HfW₁₇S₃₆ [No. 187] | optB86b-vdW | volume of the unit cell (Z = 1) 979.6 Å³
Fe₂Co₃Ni [No. 99] | r2SCAN+rVV10 | volume of the unit cell (6 atoms) 65.88 Å³
ilmenite-type MnGeO3 [R-3] | HSE06 hybrid DFT | volume of the unit cell (hexagonal axes, 30 atoms) 312.5 Å³ | volume per atom 10.42 Å³
Al2SiSe [I-42d] | PET-OMAD-S+D3(BJ) (machine-learned potential) | volume of the unit cell 362.4 Å³ | number of atoms in the cell 16
Sr₃O₂(OH)₂ [No. 166] | r2SCAN+rVV10 | volume of the unit cell (hexagonal axes, 27 atoms) 386.9 Å³
Ti₂Al₅Ag [No. 38] | r2SCAN meta-GGA | volume of the unit cell 253.1 Å³ | number of formula units Z 2
WB₆O₁₂ [No. 58] | HSE06 hybrid DFT | volume of the unit cell 391.0 Å³ | number of atoms in the cell 38
Gd₃ScO [No. 221] | r2SCAN meta-GGA | volume of the unit cell 119.1 Å³ | number of formula units Z 1
Ga₃AlN₄ [No. 156] | DFT-LDA | volume of the unit cell 87.14 Å³ | number of formula units Z 1 | volume per atom 10.89 Å³
GeAsTe [No. 166] | r2SCANh | volume of the unit cell (hexagonal axes, 18 atoms) 475.4 Å³
Al₃GaTe₂SeS [No. 8] | DFT-LDA | volume of the unit cell 424.8 Å³ | number of atoms in the cell 16
TiRuNi₂ [No. 123] | DFT-LDA | volume of the unit cell (Z = 1) 47.17 Å³